## ordered GaP0.5Sb0.5 (P-4m2)
PET-OMAD-S (machine-learned potential) results
lowest optical phonon at the zone centre (negative if imaginary): 72.66 cm⁻¹
mean linear thermal expansion coefficient at 300 K: 8.685 10⁻⁶/K
thermal expansion coefficient across the c axis at 300 K: 4.556 10⁻⁶/K
thermal expansion coefficient along the c axis at 300 K: 16.95 10⁻⁶/K
mean Grüneisen parameter at 300 K: 1.006
heat capacity at constant pressure at 300 K: 46.42 J/(mol K)

## half-Heusler MgCuSn
PET-OMAD-S (machine-learned potential) results
lowest optical phonon at the zone centre (negative if imaginary): 160.8 cm⁻¹
mean linear thermal expansion coefficient at 300 K: 17.40 10⁻⁶/K
mean Grüneisen parameter at 300 K: 1.737
heat capacity at constant pressure at 300 K: 72.96 J/(mol K)
entropy at 298.15 K: 104.64 J/(mol K)